1. CaSmGa₄ [F4̄3m, no. 216]: r2SCAN unit-cell volume (Z = 4) 483.8 Å³